compound	space group	theory	remark	result
trigonal Nb12Sc6C17	P-31m	DFT (r2SCAN)	the magnetic order is undecided	magnetic moment 0.76 μB per formula unit
tetragonal CoCuSr2Si2	P-4m2	DFT (PBEsol)	-	net moment 0.27 μB/formula unit
KTi3Si2O(PO4)6	P-31c	r²SCAN+U	-	magnetic moment 1.00 μB/formula unit
monoclinic SnHgMn2	C2/m	r²SCAN+rVV10	-	net magnetic moment 0.00 μB per formula unit
L21 GaRu2Mn	-	SOGGA	not the ground state	net moment per formula unit 2.16 μB
trigonal Cu7Ba2Sb	P312	DFT (r2SCAN)	-	magnetic moment per formula unit 0.00 μB
hexagonal Mo6Ga2KN9	P-6c2	DFT (r2SCAN)	-	magnetic moment 0.00 μB per formula unit
Ca3Ni2In3	C2/m	DFT (r2SCAN)	-	total magnetic moment 0.00 μB per formula unit
Cu2Sb-type MnAlGe	P4/nmm	DFT (PBE)	-	total magnetic moment 1.80 μB per formula unit
rhombohedral WBi6O12	R-3	r²SCAN+rVV10	-	total magnetic moment per formula unit 0.00 μB
cubic Nb4Tl4O13	F-43m	r²SCAN+rVV10	-	magnetic moment per formula unit 2.00 μB
CuMg15O16	I4/mmm	r²SCAN+U	the magnetic order is undecided	total magnetic moment 1.00 μB/formula unit
trigonal GaAgPo2	P3m1	r²SCAN+rVV10	-	magnetic moment per formula unit 0.00 μB
trigonal Al3Pt2Ni	P-3m1	DFT (r2SCAN)	-	net moment per formula unit 0.00 μB
hexagonal CoZr2As2	P63/mmc	DFT (PBEsol)	other calculations of this phase find no net moment	net moment m per formula unit 0.56 μ_B
AuGaSn	P4/nmm	r²SCAN+rVV10	-	net moment 0.00 μB/formula unit